At the HSEsol level, Cd3Zn8SnTe12 (P1) shows a total magnetic moment of 0.00 μB/formula unit.
At the DFT-r2SCAN level, Sc3SiS2 (Immm, no. 71) shows a total magnetic moment of 0.00 μB/formula unit.
At the DFT-HSE06 level, Heusler Mn2VAl (Fm-3m) shows a total magnetic moment of 4.9 μB/formula unit.
According to r2SCANh, Be8Ge7SiAs4P12 (P1, no. 1) has a total magnetic moment of 0.00 μB/formula unit.
According to r2SCAN+U, CaCoTi(PO4)3 (R3c, no. 161) has a total magnetic moment of 0.00 μB/formula unit.
At the BLYP level, Sb2IrCoO6 (P4mm, no. 99) (remark: another spin order may be lower) shows a total magnetic moment of 2.82 μB/formula unit.
At the DFT-r2SCAN level, Pa3ZrS4 (R-3m, no. 166) (remark: the magnetic order is undecided) shows a total magnetic moment of 0.38 μB/formula unit.
According to DFT-r2SCAN, Mg9Nb7O24 (R3) has a total magnetic moment of 5.00 μB/formula unit.
According to optB88-vdW, K2NiF4-type SRO214 (remark: in its own antiferromagnetic order) has a total magnetic moment of 0.00 μB/formula unit.
According to r2SCAN+rVV10, Ba3FeUSe6 (R-3c) has a total magnetic moment of 0.00 μB/formula unit.
According to DFT-r2SCAN, CaIr3 (P3m1, no. 156) has a total magnetic moment of 0.00 μB/formula unit.
According to DFT-r2SCAN, TiPd3Zn2H (P4/mmm, no. 123) has a total magnetic moment of 0.00 μB/formula unit.